PBEsol+DMFT run on trigonal ZrMoN in P31m finished: electronic heat capacity coefficient γ = 2.778 mJ/(mol K²)
PBEsol+DMFT run on tetragonal Ni6RhCo in P4/mmm finished: electronic heat capacity coefficient γ = 134.08 mJ/(mol K²)